Calculated properties

HSE06 gives Pt₂NbMg in P4/mmm a unit cell volume of 62.85 Å³ and a number of atoms in the cell of 4. PBEsol gives K6CTe in P-6m2 a unit cell volume (Z = 1) of 303.5 Å³ and a volume per atom of 37.93 Å³. PBE+D3 predicts that Zn₈S₃Se₃Te₂ in P3m1 has a unit-cell volume (16 atoms) of 373.8 Å³ and a volume per atom of 23.36 Å³. r2SCAN gives HfIn₂S₃ in P2₁/m a cell volume of 305.4 Å³, a number of formula units Z of 2 and a volume per atom of 25.45 Å³. MACE-MPA-0 (machine-learned potential) predicts that CuNa₂PS₄ in I4̄2m has a volume of the conventional unit cell (16 atoms) of 358.4 Å³ and a volume per atom of 22.40 Å³. r2SCAN predicts that Ru₂CaBaO₈ in R3̄ has a conventional cell volume (hexagonal axes) of 556.2 Å³ and a number of atoms in the cell of 36. r2SCAN predicts that Ga₈ZnNi₉ in P3̄1m has a conventional cell volume of 214.0 Å³ and a number of formula units Z of 1. r2SCAN+rVV10+SOC gives Hg₂MgSe₂S in P1 a unit cell volume (12 atoms) of 318.6 Å³. PBEsol gives Mo4W in P-1 a unit cell volume of 76.98 Å³ and a number of formula units Z of 1. HSE06 gives TiNbSnC in P-3m1 a cell volume of 121.4 Å³, a number of formula units Z of 2 and a volume per atom of 15.17 Å³. MACE-MPA-0+D3(BJ) (machine-learned potential) predicts that IrBaAsO₆ in P312 has a unit cell volume (9 atoms) of 132.5 Å³. r2SCAN+rVV10 gives Zn₂BaP₂ in I4/mmm a unit-cell volume of 209.4 Å³, a number of atoms in the cell of 10 and a volume per atom of 20.94 Å³. r2SCAN+rVV10 gives Na₃KO₂ in R3̄m a volume of the conventional unit cell (hexagonal axes, 36 atoms) of 571.0 Å³ and a volume per atom of 15.86 Å³. PBE+U gives Tl₂Pd₉Gd in R3̄m a conventional cell volume (hexagonal axes, Z = 3) of 667.8 Å³. HSE06 predicts that Hf2SnO in Fdd2 has a volume of the unit cell (Z = 8) of 582.6 Å³ and a volume per atom of 18.21 Å³. PET-OMAD-S (machine-learned potential) predicts that PbO in I4/m has a unit-cell volume of 358.9 Å³ and a number of atoms in the cell of 16. PET-OMat-S (machine-learned potential) gives Pt₃RhNb in Cmcm a unit cell volume (Z = 4) of 312.1 Å³. PBEsol predicts that Co₈Ru₄W₂NbTi in I4mm has a unit-cell volume of 389.9 Å³, a number of atoms in the cell of 32 and a volume per atom of 12.19 Å³. r2SCAN gives Sr2Rh4GeAs3 in P-4m2 a volume of the unit cell (10 atoms) of 186.3 Å³. PET-OMAD-S (machine-learned potential) predicts that kesterite Cu2ZnSnSe4 in I-4 has a volume of the unit cell (Z = 2) of 362.0 Å³. optB88-vdW gives Ag₂YSr in P4/mmm a volume of the unit cell (Z = 1) of 102.8 Å³. PBE gives Mg3SbBi in P3m1 a conventional cell volume of 140.2 Å³ and a number of formula units Z of 1. r2SCAN gives Al₂Cr₂V₃C₃ in R3̄m a conventional cell volume (hexagonal axes, Z = 3) of 338.1 Å³. r2SCAN predicts that Fe₇N in C2/m has a volume of the conventional unit cell (16 atoms) of 178.2 Å³. r2SCAN+U predicts that LiMn₂O₉P₂ in Pnma has a unit cell volume of 636.7 Å³, a number of formula units Z of 4 and a volume per atom of 11.37 Å³. r2SCAN predicts that AgTiO(PO4) in Pna21 has a volume of the conventional unit cell of 828.8 Å³, a number of formula units Z of 8 and a volume per atom of 12.95 Å³. PBE gives Zn2SiO4 in I-42d a volume of the conventional unit cell of 330.7 Å³, a number of atoms in the cell of 28 and a volume per atom of 11.81 Å³. PET-MAD-S 1.6 (machine-learned potential) gives ScZrCu4Ga2 in P-6m2 a cell volume V (Z = 1) of 121.0 Å³. optB88-vdW gives AlNbC2 in P63mc a unit cell volume (Z = 2) of 106.4 Å³. AM05 predicts that BaSiCl₅F in I4mm has a volume of the unit cell of 516.6 Å³, a number of atoms in the cell of 16 and a volume per atom of 32.29 Å³. PET-MAD-S 1.6 (machine-learned potential) gives Nb₄CN₃ in Pmm2 a conventional cell volume (16 atoms) of 173.7 Å³. BEEF-vdW gives Al₃InSb₄ in Amm2 a unit cell volume of 513.1 Å³, a number of formula units Z of 2 and a volume per atom of 32.07 Å³.